{"compound": "MgSc2SnO6", "space_group": "R3", "system": "at 600 K", "method": "r2SCAN", "frequency below which heat is carried in 100 nm grains (50%) [cm-1]": 92, "frequency below which heat is carried in 100 nm grains (90%) [cm-1]": 260}
{"compound": "triclinic Mn1 O8 P2 Sr1 Zn1", "space_group": "P1̄", "system": "300 K", "method": "r2SCAN+U", "frequency below which heat is carried in 100 nm grains (50%) [cm-1]": 58, "frequency below which heat is carried in 100 nm grains (90%) [cm-1]": 155}
{"compound": "monoclinic P5 Y1", "space_group": "P2₁/m", "system": "300 K", "method": "r2SCAN", "frequency below which heat is carried in 100 nm grains (50%) [cm-1]": 89, "frequency below which heat is carried in 100 nm grains (90%) [cm-1]": 172}
{"compound": "trigonal O2 Sr1 Zn1", "space_group": "P3₁21", "system": "300 K", "method": "r2SCAN", "frequency below which heat is carried in 100 nm grains (50%) [cm-1]": 79, "frequency below which heat is carried in 100 nm grains (90%) [cm-1]": 171}
{"compound": "InCr2VO6", "space_group": "R3", "system": "at 600 K", "method": "r2SCAN+U", "frequency below which heat is carried in 100 nm grains (50%) [cm-1]": 90, "frequency below which heat is carried in 100 nm grains (90%) [cm-1]": 268}
{"compound": "cubic Ga1 Pt1 Ta1", "space_group": "F4̄3m", "system": "300 K", "method": "r2SCAN", "frequency below which heat is carried in 100 nm grains (50%) [cm-1]": 91, "frequency below which heat is carried in 100 nm grains (90%) [cm-1]": 154}
{"compound": "trigonal Al2 Mg2 Se5", "space_group": "P3̄m1", "system": "300 K", "method": "r2SCAN+rVV10", "frequency below which heat is carried in 100 nm grains (50%) [cm-1]": 79, "frequency below which heat is carried in 100 nm grains (90%) [cm-1]": 125}
{"compound": "trigonal F6 Mg1 Ni1 Sr1", "space_group": "P3̄1c", "system": "300 K", "method": "r2SCAN+U", "frequency below which heat is carried in 100 nm grains (50%) [cm-1]": 66, "frequency below which heat is carried in 100 nm grains (90%) [cm-1]": 170}
{"compound": "GaGeAsSe", "space_group": "P3m1", "system": "at 300 K", "method": "r2SCAN+rVV10", "frequency below which heat is carried in 100 nm grains (50%) [cm-1]": 70, "frequency below which heat is carried in 100 nm grains (90%) [cm-1]": 119}
{"compound": "orthorhombic ordered Ba₀.₅Sr₀.₅Si₂", "space_group": "Pnma", "system": "300 K", "method": "r2SCAN", "frequency below which heat is carried in 100 nm grains (50%) [cm-1]": 37, "frequency below which heat is carried in 100 nm grains (90%) [cm-1]": 87}
{"compound": "orthorhombic Ba1 S3 Se1", "space_group": "Pnma", "system": "300 K", "method": "r2SCAN+rVV10", "frequency below which heat is carried in 100 nm grains (50%) [cm-1]": 41, "frequency below which heat is carried in 100 nm grains (90%) [cm-1]": 132}
{"compound": "orthorhombic ordered Sr₀.₂₅Ca₀.₇₅S", "space_group": "Cmmm", "system": "600 K", "method": "r2SCAN", "frequency below which heat is carried in 100 nm grains (50%) [cm-1]": 95, "frequency below which heat is carried in 100 nm grains (90%) [cm-1]": 195}
{"compound": "hexagonal O6 Ru2 Sr1", "space_group": "P6₃/mcm", "system": "300 K", "method": "r2SCAN", "frequency below which heat is carried in 100 nm grains (50%) [cm-1]": 81, "frequency below which heat is carried in 100 nm grains (90%) [cm-1]": 281}
{"compound": "Al2BiSb", "space_group": "I-42d", "system": "at 600 K", "method": "r2SCAN+rVV10", "frequency below which heat is carried in 100 nm grains (50%) [cm-1]": 49, "frequency below which heat is carried in 100 nm grains (90%) [cm-1]": 99}
{"compound": "trigonal ordered Ba₀.₅Ca₀.₅Fe₂O₄", "space_group": "P3̄1m", "system": "300 K", "method": "r2SCAN+U", "frequency below which heat is carried in 100 nm grains (50%) [cm-1]": 114, "frequency below which heat is carried in 100 nm grains (90%) [cm-1]": 275}
{"compound": "orthorhombic Al1 O5 Sc1 Sr2", "space_group": "Ima2", "system": "600 K", "method": "r2SCAN", "frequency below which heat is carried in 100 nm grains (50%) [cm-1]": 118, "frequency below which heat is carried in 100 nm grains (90%) [cm-1]": 527}
{"compound": "marcasite-type OsP₂", "system": "600 K", "method": "r2SCAN", "frequency below which heat is carried in 100 nm grains (50%) [cm-1]": 118, "frequency below which heat is carried in 100 nm grains (90%) [cm-1]": 325}
{"compound": "cubic Cr4 Cu1 S8 Zn1", "space_group": "F4̄3m", "system": "300 K", "method": "r2SCAN", "frequency below which heat is carried in 100 nm grains (50%) [cm-1]": 79, "frequency below which heat is carried in 100 nm grains (90%) [cm-1]": 173}
{"compound": "BiAlIrO6", "space_group": "P-31c", "system": "at 300 K", "method": "r2SCAN", "frequency below which heat is carried in 100 nm grains (50%) [cm-1]": 72, "frequency below which heat is carried in 100 nm grains (90%) [cm-1]": 292}
{"compound": "RbAuTe", "space_group": "Pmma", "system": "at 300 K", "method": "r2SCAN+rVV10", "frequency below which heat is carried in 100 nm grains (50%) [cm-1]": 31, "frequency below which heat is carried in 100 nm grains (90%) [cm-1]": 152}
{"compound": "trigonal Ac1 Bi2 Li2 Na1", "space_group": "P3̄m1", "system": "600 K", "method": "r2SCAN+rVV10", "frequency below which heat is carried in 100 nm grains (50%) [cm-1]": 39, "frequency below which heat is carried in 100 nm grains (90%) [cm-1]": 69}
{"compound": "orthorhombic Co2 Ge1", "space_group": "Pnma", "system": "600 K", "method": "r2SCAN", "frequency below which heat is carried in 100 nm grains (50%) [cm-1]": 96, "frequency below which heat is carried in 100 nm grains (90%) [cm-1]": 221}
{"compound": "monoclinic Ba1 Fe2 O14 P4", "space_group": "C2/c", "system": "300 K", "method": "r2SCAN+U", "frequency below which heat is carried in 100 nm grains (50%) [cm-1]": 73, "frequency below which heat is carried in 100 nm grains (90%) [cm-1]": 270}
{"compound": "trigonal Ca1 Mn1 O6 Sb1", "space_group": "P3̄1c", "system": "600 K", "method": "r2SCAN+U", "frequency below which heat is carried in 100 nm grains (50%) [cm-1]": 78, "frequency below which heat is carried in 100 nm grains (90%) [cm-1]": 168}
{"compound": "monoclinic Cr1 Fe1 O12 V4", "space_group": "C2", "system": "600 K", "method": "r2SCAN+U", "frequency below which heat is carried in 100 nm grains (50%) [cm-1]": 62, "frequency below which heat is carried in 100 nm grains (90%) [cm-1]": 196}
{"compound": "tetragonal Bi1 O1 S2 Y1", "space_group": "P4/nmm", "system": "600 K", "method": "r2SCAN+rVV10", "frequency below which heat is carried in 100 nm grains (50%) [cm-1]": 97, "frequency below which heat is carried in 100 nm grains (90%) [cm-1]": 430}
{"compound": "monoclinic Cu1 Nb1 O3", "space_group": "P2₁/c", "system": "300 K", "method": "r2SCAN", "frequency below which heat is carried in 100 nm grains (50%) [cm-1]": 126, "frequency below which heat is carried in 100 nm grains (90%) [cm-1]": 285}
{"compound": "rhombohedral Cu1 S3 Sb1", "space_group": "R3̄", "system": "600 K", "method": "r2SCAN+rVV10", "frequency below which heat is carried in 100 nm grains (50%) [cm-1]": 56, "frequency below which heat is carried in 100 nm grains (90%) [cm-1]": 123}
{"compound": "trigonal Fe1 O6 Pt1 Sb1", "space_group": "P3̄1c", "system": "300 K", "method": "r2SCAN+U", "frequency below which heat is carried in 100 nm grains (50%) [cm-1]": 104, "frequency below which heat is carried in 100 nm grains (90%) [cm-1]": 287}
{"compound": "monoclinic Ca2 Nb1 O6 W1", "space_group": "P2₁/c", "system": "300 K", "method": "r2SCAN+U", "frequency below which heat is carried in 100 nm grains (50%) [cm-1]": 81, "frequency below which heat is carried in 100 nm grains (90%) [cm-1]": 242}
{"compound": "triclinic Cu1 La1 O8 W2", "space_group": "P1̄", "system": "300 K", "method": "r2SCAN", "frequency below which heat is carried in 100 nm grains (50%) [cm-1]": 42, "frequency below which heat is carried in 100 nm grains (90%) [cm-1]": 197}
{"compound": "orthorhombic Ba1 Ga1 La1 O4", "space_group": "P2₁2₁2₁", "system": "300 K", "method": "r2SCAN", "frequency below which heat is carried in 100 nm grains (50%) [cm-1]": 51, "frequency below which heat is carried in 100 nm grains (90%) [cm-1]": 202}